DFT results

Lu2PSe (space group P63/mmc) by r²SCAN+rVV10, from the Fermi surface -> mean plasma frequency 4.09 eV
K2BaBi3O9 (space group P-3m1, trigonal) by r²SCAN, from the Fermi surface -> mean plasma frequency 3.36 eV
Bi3Te2Se2 (space group C2/m, monoclinic) by r²SCAN+rVV10, from the Fermi surface -> mean plasma frequency 3.84 eV
CoNiSi4 (space group R-3m, rhombohedral) by r²SCAN, from the Fermi surface -> mean plasma frequency 5.72 eV